Computed values

Li2CrO2F in No. 12 was studied in PBE+U, where its unit cell volume equals 215.0 Å³ and its number of formula units Z equals 4.